Simulation summary

Task: estimate the r²SCAN result for Au6GaZr (C2/m).
Answer: electrons per atom (filled shells, Ga 4p) 2.5 and band centre from the Fermi level (filled shells, Ga 4p) -4.16 eV

Q: What does r²SCAN give for Al2InNi3 (P4/mmm)?
A: The bulk modulus is 159 GPa.

Q: What does r²SCAN with HSE06 band edges give for Al at the Si position in CdCu2Se3SiTe (Cm) (in the growth that favours it most)?
A: The formation energy with Fermi level at valence band top (charge 0) is 0.86 eV and the formation energy with Fermi level at valence band top (charge -1) is 0.97 eV.

Q: What does r²SCAN+rVV10 give for R-3m YOF(0001) on R-3m NaInS2(10-11)?
A: The work of separation is 0.414 J/m², the shortest distance across is 2.21 Å and the interface dipole is 0.289 eV.

Task: estimate the SG4 result for Ir8Zr (I4/mmm).
Answer: density of states within about 0.2 eV of the Fermi level 1.091 states/eV per atom

Task: estimate the r²SCAN result for LaMgPdSn2 (I-4m2).
Answer: formation energy -0.72 eV/atom

Q: What does r²SCAN+rVV10 give for Bi4NiPt (P2_1/c)?
A: The colour CIELAB (L*) is 85, the colour CIELAB (a*) is 1, the colour CIELAB (b*) is 1 and the colour CIELAB (C*) is 1.

Q: What does r²SCAN give for a neutral vacancy in epsilon-Co (P4_132) (site 8c at 0.06 0.06 0.06, Co-rich)?
A: The unrelaxed formation energy is 1.75 eV and the change of net moment is -0.9 μB.

Q: What does r²SCAN with HSE06 band edges give for Al vacancy in ZnAl10O16 (R3m) (site 3a at 0 0 0.62)?
A: The emission width at 300 K (electron capture at charge -2) is 0.85 eV.

Q: What does r²SCAN give for Fe6Ta5Ti (Immm)?
A: The states at Fermi level with spin-orbit coupling is 0.61 per eV per atom and the cohesive energy with spin-orbit coupling is 5.91 eV/atom.

Task: estimate the r²SCAN+rVV10 result for the (21-30) face of RaS3Zr (P6_3/mmc).
Answer: surface energy 0.52 J/m2

Task: estimate the r²SCAN+rVV10 with HSE06 band edges result for monolayer WSe2 stacked on monolayer ZrNCl.
Answer: electron barrier from the lower sheet into the upper 1.02 eV

Task: estimate the r²SCAN result for Hf6In2Ru (P-62m).
Answer: colour CIELAB (L*) 74, colour CIELAB (a*) 1, colour CIELAB (b*) 0.00 and colour CIELAB (C*) 1

Task: estimate the r²SCAN result for B2Na3O6Y (P2_1/c).
Answer: hole mass (at 11° from a) 17 m_e and hole mass (at 11° from the normal to the ab plane) 19 m_e

Q: What does r²SCAN give for Hf4MoOScTc2 (P4/mmm)?
A: The formation energy is -0.91 eV/atom.

Task: estimate the r²SCAN result for As3CuPt4Y2 (P-4m2).
Answer: unscreened plasma energy of free electrons 3.68 eV, least unscreened plasma energy over polarisations 2.82 eV, lowest plasmon 14.66 eV, sunlight absorbed by an opaque piece 48 %, daylight through a 10 nm film 31 % and width of hyperbolic range 0.00 eV